First-principles data

Calculations on LaSc3Y (space group C2/m) with r2SCAN yield a DOS at the Fermi level of 1.45 per eV per atom.

With r2SCAN, we obtain for Au5Bi2 (space group C2/m) a DOS at the Fermi level of 0.33 per eV per atom.

With r2SCAN, we obtain for Al3Ga4Zn2 (space group P3m1) a DOS at the Fermi level of 0.35 per eV per atom.

With r²SCAN+rVV10, we obtain for BaGeP (space group P21/m) a DOS at the Fermi level of 0.40 per eV per atom.

Calculations on CoPdZr4 (space group P4/mcc) with r2SCAN yield a DOS at the Fermi level of 1.07 per eV per atom.

With r2SCAN, we obtain for AgAuCaMg (space group F-43m) a DOS at the Fermi level of 0.42 per eV per atom.

Calculations on Ba2O6RhTi (space group Fm-3m) with r2SCAN yield a DOS at the Fermi level of 0.35 per eV per atom.

With r2SCAN, we obtain for Ir2La7Te2 (space group Imm2) a DOS at the Fermi level of 0.68 per eV per atom.